Simulation summary

compound; symmetry; theory; result
Cu₂Sr₃O₅; No. 71; DFT-PBEsol; "unit cell volume (20 atoms) 273.5 Å³; volume per atom 13.68 Å³"
Au₂Cs₄PSb; No. 38; DFT (r2SCAN); "volume of the unit cell 624.6 Å³; number of formula units Z 2"